Within rev-vdW-DF2, In3Se2S (space group No. 156) (at p = 3 GPa) is found to have a single-crystal elastic constant C33 of 71.64 GPa, a single-crystal elastic constant C44 of 18.39 GPa and a Poisson's ratio (Hill) of 0.310. Within r2SCAN+rVV10, Na3TaSe2S2 (space group No. 42) is found to have a mean net atomic charge of Na from Bader analysis of 0.87 e, a mean net atomic charge of Ta from Bader analysis of 1.98 e, a mean net atomic charge of Se from Bader analysis of -1.16 e and a mean net atomic charge of S from Bader analysis of -1.13 e. A Mo-on-Se antisite in 3R-MoSe2 (space group No. 160) (Wyckoff position 3a at (0, 0, 0.42), chemical potentials most favourable to the defect) was studied in r2SCAN+rVV10 with HSE06 band edges, where its formation energy (charge +2, Fermi level at VBM) equals 3.51 eV, its formation energy (charge +1, Fermi level at VBM) equals 3.33 eV, its formation energy (charge 0, Fermi level at VBM) equals 3.58 eV and its formation energy (charge -1, Fermi level at VBM) equals 4.26 eV. CaFeF4 (space group No. 140) was studied in r2SCAN+U, where its conduction-band effective mass equals 9.40 m_0.